With Boltzmann equation in r2SCAN, we obtain for TlInS2 (R-3m, no. 166) (temperature: 300) an average phonon broadening relative to mode frequency at 300 K from the BTE with the r2SCAN functional of 9.45 %.